First-principles data

We ran r2SCAN on CaSrZn (space group I4mm, tetragonal) and found that its nearest neighbours (Ca–Zn) is 3.17 Å and its nearest neighbours (Sr–Zn) is 3.36 Å.
We ran r2SCAN+rVV10 on CsSnPS4 (space group Pnma) and found that its nearest neighbours (P–S) is 2.01 Å, its nearest neighbours (Sn–S) is 2.69 Å and its nearest neighbours (Cs–S) is 3.43 Å.
We ran r2SCAN+rVV10 on C20H10O2 (space group C2/c, monoclinic) and found that its nearest neighbours (C–H) is 1.08 Å, its nearest neighbours (C–C) is 1.37 Å and its nearest neighbours (C–O) is 1.38 Å.
When Ba2GaPdZn6 (space group R-3m, rhombohedral) is calculated with r2SCAN, the nearest neighbours (Pd–Zn) is 2.45 Å, the nearest neighbours (Zn–Ga) is 2.60 Å and the nearest neighbours (Ba–Zn) is 3.41 Å.
We ran r2SCAN on Zr4CrBi2 (space group I4/mcm) and found that its nearest neighbours (Zr–Cr) is 2.73 Å and its nearest neighbours (Zr–Bi) is 3.05 Å.
When LaNi2Th (space group P2_1/m, monoclinic) is calculated with r2SCAN, the nearest neighbours (Th–Ni) is 2.79 Å, the nearest neighbours (Ni–Ni) is 2.80 Å and the nearest neighbours (La–Ni) is 2.99 Å.
We ran r2SCAN on CuPt-ordered In0.5Ga0.5P (space group R3m, rhombohedral) and found that its nearest neighbours (Ga–P) is 2.35 Å and its nearest neighbours (In–P) is 2.50 Å.
We ran r2SCAN+rVV10 on Bi2KLi2Rb3 (space group P3m1, trigonal) and found that its nearest neighbours (Li–Bi) is 3.14 Å, its nearest neighbours (K–Li) is 3.62 Å, its nearest neighbours (Rb–Bi) is 3.70 Å and its nearest neighbours (Rb–Li) is 3.70 Å.
When TlBaMnBr5 (space group C2/c) is calculated with r2SCAN+U+rVV10, the nearest neighbours (Mn–Br) is 2.51 Å, the nearest neighbours (Ba–Br) is 3.09 Å and the nearest neighbours (Tl–Br) is 3.15 Å.
When CrPSe4 (space group C2/m, monoclinic) is calculated with r2SCAN+rVV10, the nearest neighbours (P–Se) is 2.18 Å and the nearest neighbours (Cr–Se) is 2.52 Å.
When Co3RuY3 (space group Cmcm, orthorhombic) is calculated with r2SCAN, the nearest neighbours (Co–Co) is 2.28 Å, the nearest neighbours (Co–Ru) is 2.46 Å and the nearest neighbours (Y–Co) is 2.86 Å.
We ran r2SCAN+rVV10 on AgCsSSe2Zr (space group P2_1/m, monoclinic) and found that its nearest neighbours (Zr–S) is 2.50 Å, its nearest neighbours (Ag–S) is 2.59 Å, its nearest neighbours (Ag–Se) is 2.60 Å, its nearest neighbours (Zr–Se) is 2.74 Å and its nearest neighbours (Cs–S) is 3.53 Å.
We ran r2SCAN+rVV10 on C11H16Cl2CuN4 (space group P-1, triclinic) and found that its nearest neighbours (N–H) is 1.02 Å, its nearest neighbours (H–C) is 1.09 Å, its nearest neighbours (N–C) is 1.34 Å, its nearest neighbours (C–C) is 1.39 Å, its nearest neighbours (N–Cu) is 1.97 Å and its nearest neighbours (H–Cl) is 2.14 Å.
When AsBaIr (space group P2_13, cubic) is calculated with r2SCAN+rVV10, the nearest neighbours (Ir–As) is 2.39 Å and the nearest neighbours (Ba–Ir) is 3.16 Å.
We ran r2SCAN on Li5HgCd4 (space group P4/mmm) and found that its nearest neighbours (Li–Hg) is 2.81 Å and its nearest neighbours (Li–Cd) is 2.85 Å.
We ran r2SCAN on Li12N6Pu (space group R-3, rhombohedral) and found that its nearest neighbours (Li–N) is 2.00 Å and its nearest neighbours (Pu–N) is 2.22 Å.
We ran r2SCAN+rVV10 on Ag2Rb2S4Zr (space group C222, orthorhombic) and found that its nearest neighbours (Zr–S) is 2.43 Å, its nearest neighbours (Ag–S) is 2.57 Å and its nearest neighbours (Rb–S) is 3.47 Å.
When Cu4LaPt (space group P-6m2, hexagonal) is calculated with r2SCAN, the nearest neighbours (Cu–Cu) is 2.53 Å, the nearest neighbours (Pt–Cu) is 2.59 Å and the nearest neighbours (La–Pt) is 2.99 Å.
When Co5O28P8 (space group P-1, triclinic) is calculated with r2SCAN+U, the nearest neighbours (P–O) is 1.48 Å and the nearest neighbours (Co–O) is 1.82 Å.
When Mg10Pd2Sr (space group Fmmm, orthorhombic) is calculated with r2SCAN, the nearest neighbours (Mg–Pd) is 2.78 Å, the nearest neighbours (Mg–Mg) is 2.88 Å and the nearest neighbours (Sr–Mg) is 3.46 Å.
We ran r2SCAN+rVV10 on C13H16N4OS (space group P-1, triclinic) and found that its nearest neighbours (H–O) is 1.00 Å, its nearest neighbours (H–N) is 1.03 Å, its nearest neighbours (C–H) is 1.08 Å, its nearest neighbours (C–N) is 1.31 Å, its nearest neighbours (C–O) is 1.34 Å and its nearest neighbours (C–C) is 1.38 Å.
We ran r2SCAN on CaCrP2Rh (space group I-4m2, tetragonal) and found that its nearest neighbours (Cr–P) is 2.38 Å, its nearest neighbours (Rh–P) is 2.38 Å and its nearest neighbours (Ca–P) is 3.07 Å.
We ran r2SCAN+rVV10 on Fr2Pt3S4 (space group Fmmm, orthorhombic) and found that its nearest neighbours (Pt–S) is 2.36 Å and its nearest neighbours (Fr–S) is 3.71 Å.
We ran r2SCAN+rVV10 on K3MnS3 (space group P2_1/c, monoclinic) and found that its nearest neighbours (Mn–S) is 2.25 Å and its nearest neighbours (K–S) is 3.11 Å.
We ran r2SCAN on GeO6SrTe (space group P312, trigonal) and found that its nearest neighbours (Ge–O) is 1.90 Å, its nearest neighbours (Te–O) is 1.93 Å and its nearest neighbours (Sr–O) is 2.54 Å.
We ran r2SCAN+rVV10 on BiCsGaH (space group P3m1, trigonal) and found that its nearest neighbours (Ga–H) is 1.62 Å, its nearest neighbours (Ga–Bi) is 2.78 Å and its nearest neighbours (Cs–H) is 2.82 Å.
We ran r2SCAN+rVV10 on ZnF2·4H2O (space group Pca21) and found that its nearest neighbours (O–H) is 0.98 Å, its nearest neighbours (H–F) is 1.54 Å and its nearest neighbours (Zn–F) is 2.03 Å.
When B3Co10Mo (space group Fm-3m, cubic) is calculated with r2SCAN, the nearest neighbours (Co–B) is 2.06 Å and the nearest neighbours (Mo–Co) is 2.37 Å.
We ran r2SCAN on CdLu3N (space group Pm-3m, cubic) and found that its nearest neighbours (Lu–N) is 2.33 Å and its nearest neighbours (Lu–Cd) is 3.30 Å.
We ran r2SCAN+rVV10 on BiInPo (space group Pnma, orthorhombic) and found that its nearest neighbours (In–Bi) is 2.91 Å and its nearest neighbours (In–Po) is 2.93 Å.
We ran r2SCAN+rVV10 on Cl5CsCuY (space group C2/c, monoclinic) and found that its nearest neighbours (Cu–Cl) is 2.32 Å, its nearest neighbours (Y–Cl) is 2.61 Å and its nearest neighbours (Cs–Cl) is 3.32 Å.
We ran r2SCAN+rVV10 on GeRbS2SeTl (space group C2/m, monoclinic) and found that its nearest neighbours (Ge–S) is 2.18 Å, its nearest neighbours (Ge–Se) is 2.30 Å, its nearest neighbours (Tl–S) is 2.98 Å and its nearest neighbours (Rb–S) is 3.37 Å.